DFT results

Formula  Space group  Functional  Electronic specific heat coefficient γ calculated with r2SCAN [mJ/(mol K²)]
Zr3Mo3SiC5  R3m, no. 160  r²SCAN with the coupling to phonons  10.25
La4Ge2I3  P-3m1, no. 164  r²SCAN with the coupling to phonons  9.81
yttrium platinum germanide Y2Pt3Ge5  Cmc2_1, no. 36  r²SCAN with the coupling to phonons  8.77
Nb-Pt-Ga compound NbPt6Ga  Fm-3m, no. 225  r²SCAN with the coupling to phonons  6.17
titanium vanadium carbide TiV5C6  C2/m, no. 12  r²SCAN with the coupling to phonons  27.52
InTi3N2  P63/mmc  r²SCAN with the coupling to phonons  13.22
Ra-Au compound RaAu  Cmcm, no. 63  r²SCAN with the coupling to phonons  4.00
iridium silicide Ir9Si5  P-3m1, no. 164  r²SCAN with the coupling to phonons  35.84